Computed values

We ran r2SCAN+rVV10 on C18H24N2O10S2 (P-1, triclinic) and found that its electrons per atom (filled shells, C 2p) is 2.8, its band centre from the valence band top (filled shells, C 2p) is -4.87 eV, its electrons per atom (filled shells, H 1s) is 0.6, its band centre from the valence band top (filled shells, H 1s) is -6.10 eV, its electrons per atom (filled shells, O 2p) is 4.8 and its band centre from the valence band top (filled shells, O 2p) is -3.48 eV. We ran r2SCAN+rVV10 on K2ScP2S7 (P-1, triclinic) and found that its electrons per atom (filled shells, K 3p) is 6.0, its band centre from the valence band top (filled shells, K 3p) is -12.82 eV, its electrons per atom (filled shells, Sc 3d) is 1.6, its electrons per atom (filled shells, P 3p) is 2.9, its electrons per atom (filled shells, S 3p) is 4.7 and its band centre from the valence band top (filled shells, S 3p) is -2.11 eV. We ran r2SCAN on LaCu3Zn (I4mm, tetragonal) and found that its electrons per atom (filled shells, La 5d) is 2.5, its band centre from the Fermi level (filled shells, La 5d) is -2.46 eV, its electrons per atom (filled shells, La 4f) is 0.2, its band centre from the Fermi level (filled shells, La 4f) is -1.83 eV, its electrons per atom (filled shells, Cu 3d) is 9.8 and its band centre from the Fermi level (filled shells, Cu 3d) is -3.08 eV. When Tb2Ni2In (Cmmm, orthorhombic) is calculated with r2SCAN, the electrons per atom (filled shells, In 5p) is 2.3 and the band centre from the Fermi level (filled shells, In 5p) is -2.03 eV. We ran r2SCAN on Ce3NiPt2Pb2Sn (Amm2, orthorhombic) and found that its electrons per atom (filled shells, Ce 5d) is 2.2, its band centre from the Fermi level (filled shells, Ce 5d) is -2.75 eV, its electrons per atom (filled shells, Ce 4f) is 1.2, its band centre from the Fermi level (filled shells, Ce 4f) is -0.38 eV, its electrons per atom (filled shells, Ni 3d) is 8.9 and its band centre from the Fermi level (filled shells, Ni 3d) is -1.88 eV. When CuZn11Mo12O48 (P1, triclinic) is calculated with r2SCAN+U, the electrons per atom (filled shells, O 2p) is 4.9 and the band centre from the valence band top (filled shells, O 2p) is -2.30 eV. When ScPd5Pt6 (Immm, orthorhombic) is calculated with r2SCAN, the electrons per atom (filled shells, Sc 3d) is 1.8, the band centre from the Fermi level (filled shells, Sc 3d) is -3.00 eV, the electrons per atom (filled shells, Pd 4d) is 9.3, the band centre from the Fermi level (filled shells, Pd 4d) is -2.75 eV, the electrons per atom (filled shells, Pt 5d) is 9.0 and the band centre from the Fermi level (filled shells, Pt 5d) is -3.10 eV. We ran r2SCAN+rVV10 on Pb3Bi2Te6 (R-3m, rhombohedral) and found that its electrons per atom (filled shells, Te 5s) is 1.8, its band centre from the valence band top (filled shells, Te 5s) is -10.77 eV, its electrons per atom (filled shells, Te 5p) is 4.4 and its band centre from the valence band top (filled shells, Te 5p) is -2.20 eV.